Computed values

Compound  Symmetry  Theory  Result
Y4O5  P-1  r2SCAN  average volume per atom 16.7 Å³ per atom
intermetallic RuRh2Pt  P4/mmm, #123  LDA  average DOS within approximately ±0.2 eV of the Fermi level 1.022 states/eV per atom; average Fermi velocity 4.935 10⁵ m/s